First-principles data

Formula	Symmetry	System	Theory	Azimuthally averaged tensile surface stress [N/m]
O5V2 (011)	Pnma	terminated by O over V	r²SCAN+rVV10	-0.6